DFT results

Formula & Space group & Method & Result \\
\hline
CsRbInBr$_{5}$ & Pmmm & PBEsol+D3 & unit cell volume 302.7 Å³; number of formula units Z 1 \\
CdZnTe2 & P-4m2 & r2SCAN+D3(BJ)-ATM & cell volume V 125.3 Å³; number of formula units Z 1 \\
MnGaF$_{6}$ & P2/m & r2SCAN+U & cell volume (8 atoms) 106.0 Å³ \\
Cs$_{3}$TlPb$_{4}$ & Pmmn & DFT (r2SCAN) & unit-cell volume 802.1 Å³; number of atoms in the cell 16; volume per atom 50.13 Å³ \\
YMgNiPd & F-43m & DFT (r2SCAN) & volume of the conventional unit cell 286.2 Å³; number of formula units Z 4; volume per atom 17.89 Å³ \\
ordered In$_{0.4}$Ga$_{0.4}$Al$_{0.2}$N & R3m & SevenNet-0 (machine-learned potential) & conventional cell volume (hexagonal axes, 30 atoms) 325.7 Å³ \\
Mn$_{3}$Ni$_{2}$Be$_{20}$Al$_{5}$ & R3m & DFT (r2SCAN) & unit cell volume (hexagonal axes) 854.1 Å³; number of atoms in the cell 90; volume per atom 9.490 Å³ \\
Ta$_{2}$Se$_{5}$ & Cmmm & DFT (PBE) & conventional cell volume (14 atoms) 403.1 Å³; volume per atom 28.79 Å³ \\
AgF2H & R-3m & SevenNet-0+D3(BJ) (machine-learned potential) & volume of the unit cell (hexagonal axes) 168.2 Å³; number of atoms in the cell 12 \\
Rb$_{2}$SeCl$_{4}$I$_{2}$ & I4/mmm & DFT (PBEsol) & volume of the conventional unit cell (18 atoms) 572.8 Å³ \\
Mg$_{3}$Zr$_{2}$TiN$_{6}$ & C2/m & BLYP & cell volume 272.5 Å³; number of formula units Z 2; volume per atom 11.36 Å³ \\
MgGeZnO$_{3}$ & P3m1 & SevenNet-0 (machine-learned potential) & volume of the unit cell 163.5 Å³; number of formula units Z 2 \\